With DFT-r2SCAN, we obtain for In3AlSb4 (space group I-42m) a temperature derivative of the conduction band minimum energy at room temperature without thermal expansion of -0.08 meV/K, a fixed-lattice zero-point renormalisation of the conduction band edge of -7 meV and a CB edge energy shift ΔEc at room temperature excluding lattice expansion of -26 meV.
With DFT-r2SCAN, we obtain for CaMg5S6 (space group C2/m) a temperature derivative of the conduction band minimum energy at room temperature without thermal expansion of -0.18 meV/K, a fixed-lattice zero-point renormalisation of the conduction band edge of -78 meV and a CB edge energy shift ΔEc at room temperature excluding lattice expansion of -105 meV.